## rhombohedral InO₃Y [R3̄, no. 148]
DFT-r2SCAN results
density: 6.13 g/cm³
cohesive energy: 5.82 eV/atom

## monoclinic IrReSi₂ [P2₁, no. 4]
DFT-r2SCAN results
density: 13.17 g/cm³
cohesive energy: 6.43 eV/atom
states at Fermi level: 0.086 per eV per atom

## hexagonal HW [P6₃/mmc, no. 194]
DFT-r2SCAN results
density: 17.49 g/cm³
energy above competing phases: 191 meV/atom
cohesive energy: 4.96 eV/atom
states at Fermi level: 0.29 per eV per atom

## hexagonal BiO₄V [P6₄22, no. 181]
DFT-PBE results
density: 5.15 g/cm³
cohesive energy: 5.30 eV/atom
measured: BiO4V (pucherite, Pbcn): density 6.69 g/cm³

## Tl2Sn2S3 [C2/c]
DFT-r2SCAN results
density: 6.14 g/cm³
energy above competing phases: -14 meV/atom
cohesive energy: 3.27 eV/atom
measured: Tl2Sn2S3 (monoclinic): density 6.54 g/cm³

## monoclinic Al₂S₃ [Cc, no. 9]
DFT-r2SCAN results
density: 2.34 g/cm³
cohesive energy: 4.44 eV/atom
measured: Al2S3 (P61): cohesive energy 4.59 eV per atom (heats of formation); Al2S3 (hexagonal, P63mc): density 2.37 g/cm³

## orthorhombic BeGeTi [Pnma, no. 62]
DFT-r2SCAN results
density: 5.51 g/cm³
energy above competing phases: -16 meV/atom
cohesive energy: 4.61 eV/atom
states at Fermi level: 0.18 per eV per atom

## tetragonal Cl₂Zn [I4̄2d, no. 122]
r2SCAN+rVV10 results
density: 3.14 g/cm³
energy above competing phases: -737 meV/atom
cohesive energy: 2.86 eV/atom
measured: density 2.91 g/cm³ (α); Cl2Zn (phase not stated): cohesive energy 188.6 kcal/mol

## rhombohedral As₄Sn₃Y [R3̄m, no. 166]
DFT-r2SCAN results
density: 6.36 g/cm³
energy above competing phases: 117 meV/atom
cohesive energy: 3.57 eV/atom
states at Fermi level: 0.44 per eV per atom

## alpha-NaFeO2-type SrHfN2 [R-3m]
DFT-r2SCAN results
density: 8.56 g/cm³
energy above competing phases: 17 meV/atom
cohesive energy: 6.03 eV/atom

## tetragonal Li₃PdTl₂ [P4/mmm, no. 123]
DFT-r2SCAN results
density: 8.36 g/cm³
cohesive energy: 2.47 eV/atom
states at Fermi level: 0.30 per eV per atom

## hexagonal BeIrLu [P6₃/mmc, no. 194]
DFT-PBEsol results
density: 12.83 g/cm³
states at Fermi level: 0.53 per eV per atom

## triclinic As₂BaCdO₇ [P1̄, no. 2]
DFT-r2SCAN results
density: 5.27 g/cm³
energy above competing phases: -19 meV/atom
cohesive energy: 4.48 eV/atom

## monoclinic Cl₃F₆Sb [P2₁/c, no. 14]
r2SCAN+D4 results
density: 3.04 g/cm³
energy above competing phases: -11 meV/atom

## Y2PtGe6 [Amm2]
DFT-r2SCAN results
density: 7.41 g/cm³
energy above competing phases: 94 meV/atom
cohesive energy: 4.70 eV/atom
states at Fermi level: 0.23 per eV per atom

## B₂S₃-I
DFT-r2SCAN results
density: 1.84 g/cm³
energy above competing phases: -26 meV/atom
cohesive energy: 4.74 eV/atom
measured: density 1.93 g/cm³ (monoclinic); B2S3 (phase not stated): cohesive energy 4.4 eV per atom (heats of formation)

## Na5GaS4 [P-421c]
DFT-r2SCAN results
density: 2.12 g/cm³
energy above competing phases: 58 meV/atom
cohesive energy: 3.20 eV/atom

## orthorhombic EuN₅Ta₃ [Cmcm, no. 63]
DFT-r2SCAN results
density: 11.86 g/cm³
cohesive energy: 6.91 eV/atom
states at Fermi level: 0.33 per eV per atom

## SiCl2 [Pnma]
r2SCAN+rVV10 results
density: 2.02 g/cm³
energy above competing phases: 75 meV/atom
cohesive energy: 3.66 eV/atom

## orthorhombic Cs₂Cu₂Te₄Ti [C222, no. 21]
r2SCAN+rVV10 results
density: 5.50 g/cm³
energy above competing phases: -59 meV/atom
cohesive energy: 3.62 eV/atom

## monoclinic Ca₂S₄SnSr [P2/m, no. 10]
r2SCAN+rVV10 results
density: 3.52 g/cm³
cohesive energy: 4.71 eV/atom

## trigonal AlCu₂Li₂Sc [P3m1, no. 156]
DFT-PBE results
density: 3.74 g/cm³
energy above competing phases: 31 meV/atom
cohesive energy: 3.22 eV/atom
states at Fermi level: 0.48 per eV per atom

## rhombohedral MgO₃Te [R3c, no. 161]
r2SCAN+rVV10 results
density: 5.07 g/cm³
energy above competing phases: 235 meV/atom
cohesive energy: 4.30 eV/atom

## 4H-SZn, relaxed from P63mc
DFT-PBE results
density: 4.006 g/cm³
mean distance to the nearest neighbour: 2.358 Å
lattice constant a: 3.848 Å
lattice constant c: 12.60 Å
shortest distance from Zn to another atom: 2.357 Å
measured: a = 3.814, c = 12.46 Å (4H); SZn (wurtzite, P63mc): density 4.1 g/cm³ (synthetic)